Computed values

At the r2SCAN+rVV10 level, YTaN2O(100) surface [Pnma] (11.4 Å thick layer) shows a surface ionization potential of 5.69 eV.